With r2SCAN+U, we obtain for tetragonal Cu3ZnFe8O16 (P-4m2) a shear modulus of 68 GPa and a Young's modulus of 182 GPa.